When orthorhombic CsZr18Se4S12 in #65 is calculated with r²SCAN, the conventional cell volume (Z = 2) is 1454 Å³.